DFT results

LiV2Al2C (P63/mmc) by r2SCAN+rVV10 => D_calc 3.61 g cm⁻³, energy relative to the most stable decomposition products 99 meV atom⁻¹, atomisation energy per atom 4.81 eV/atom, density of states at the Fermi energy 0.57 per eV per atom